Computed values

We ran r2SCAN+U on yttrium manganite (P2_1/c, monoclinic) and found that its occupation n_4d per Y atom is 1.2, its VBM-referenced center of mass of the occupied Y 4d partial DOS is -3.34 eV, its occupation n_3d per Mn atom is 4.9, its VBM-referenced center of mass of the occupied Mn 3d partial DOS is -3.32 eV, its occupation n_2p per O atom is 5.0 and its VBM-referenced center of mass of the occupied O 2p partial DOS is -2.85 eV.
When In4Te3Se (P2/c, monoclinic) is calculated with r2SCAN+rVV10, the occupation n_5s per In atom is 1.4, the occupied In 5s band center relative to the Fermi level is -4.80 eV, the occupation n_5p per In atom is 1.5, the occupation n_5s per Te atom is 1.7, the occupied Te 5s band center relative to the Fermi level is -11.73 eV and the occupation n_5p per Te atom is 4.2.
When AcScGa2O6 (R-3, rhombohedral) is calculated with r2SCAN, the occupation n_6d per Ac atom is 1.0, the VBM-referenced center of mass of the occupied Ac 6d partial DOS is -2.34 eV, the occupation n_5f per Ac atom is 0.4, the VBM-referenced center of mass of the occupied Ac 5f partial DOS is -1.77 eV, the occupation n_2p per O atom is 4.9 and the VBM-referenced center of mass of the occupied O 2p partial DOS is -1.64 eV.
We ran r2SCAN on NaZn2(HPO4)(PO4) (P-1) and found that its occupation n_2p per O atom is 5.1 and its VBM-referenced center of mass of the occupied O 2p partial DOS is -2.91 eV.
When ZnGaAl (Amm2, orthorhombic) is calculated with r2SCAN, the occupation n_3d per Zn atom is 9.9, the occupied Zn 3d band center relative to the Fermi level is -7.89 eV, the occupation n_4s per Ga atom is 1.3, the occupied Ga 4s band center relative to the Fermi level is -5.89 eV, the occupation n_4p per Ga atom is 2.3 and the occupied Ga 4p band center relative to the Fermi level is -4.14 eV.
We ran r2SCAN on V2CrAs4 (C2/m, monoclinic) and found that its occupation n_4p per As atom is 3.6 and its occupied As 4p band center relative to the Fermi level is -3.24 eV.
We ran r2SCAN+rVV10 on LiBaUSe3 (P2_1/m, monoclinic) and found that its occupation n_5p per Ba atom is 6.0, its occupied Ba 5p band center relative to the Fermi level is -14.38 eV, its occupation n_6d per U atom is 2.1, its occupation n_5f per U atom is 3.1, its occupied U 5f band center relative to the Fermi level is -0.75 eV and its occupation n_4p per Se atom is 4.9.
We ran r2SCAN on Mn3SnC (Pm-3m, cubic) and found that its occupation n_2p per C atom is 3.7 and its occupied C 2p band center relative to the Fermi level is -4.38 eV.
We ran r2SCAN on LaTa2N4 (Cmcm, orthorhombic) and found that its occupation n_2p per N atom is 4.1 and its occupied N 2p band center relative to the Fermi level is -4.39 eV.
When LaNi2GeP (P4/nmm, tetragonal) is calculated with r2SCAN, the occupation n_5d per La atom is 2.4, the occupation n_4f per La atom is 0.2, the occupied La 4f band center relative to the Fermi level is -2.03 eV, the occupation n_3d per Ni atom is 8.9, the occupied Ni 3d band center relative to the Fermi level is -2.06 eV and the occupation n_4s per Ge atom is 1.4.
We ran r2SCAN on lutetium oxysulfate (C2/c, monoclinic) and found that its occupation n_2p per O atom is 4.9 and its VBM-referenced center of mass of the occupied O 2p partial DOS is -3.04 eV.
We ran r2SCAN on LaBeH5 (Imm2) and found that its occupation n_5d per La atom is 1.7, its occupied La 5d band center relative to the Fermi level is -5.62 eV, its occupation n_4f per La atom is 0.3, its occupied La 4f band center relative to the Fermi level is -3.49 eV, its occupation n_1s per H atom is 1.1 and its occupied H 1s band center relative to the Fermi level is -5.50 eV.